Compound & Space group & Theory & Highest polar longitudinal optical phonon frequency [1/cm] \\
\hline
Ca$_3$Mg$_2$Cu$_2$P$_4$ & P$\bar{3}$m1 & r2SCAN & 389 \\